Calculated properties

1. NiFe2O4(011) [Imma] [spinel (111)] grown on Ba3P2O8(0001) [R-3m]: r2SCAN+rVV10 with HSE06 band edges conduction offset (film less substrate) -5.26 eV
2. R3m GeTe(11-20) on Pbcn MgTe2O5(001): r2SCAN+rVV10 with HSE06 band edges conduction offset (film less substrate) -1.99 eV
3. P-3m1 CaMg2Bi2(0001) on P63/mmc CaIn2P2(0001): r2SCAN+rVV10 with HSE06 band edges conduction offset (film less substrate) -0.26 eV